Calculated properties

C7H6ClN5Zn (Cc, monoclinic)
functional: r2SCAN+rVV10
energy above the ground-state hull: 230 meV/atom
cohesive energy E_c: 4.84 eV/atom
mass density: 1.89 g cm⁻³

Pt7Au (Fm-3m)
functional: DFT-r2SCAN
ΔH_f: 0.03 eV/atom

Co2Pd6Cu (Fmmm)
functional: r2SCAN+SOC
spin-only magnetisation: 0.55 T

2H-MoSe2, As(Se) defect
functional: r2SCAN+rVV10 with HSE06 band edges
remark: The perfect crystal gains by a distortion that a defect or a carrier set off in another calculation, so it is probably unstable at 0 K, and these numbers are for the undistorted form
no. of unpaired electrons for defect charge 0: 1
no. of unpaired electrons for defect charge -1: 0.00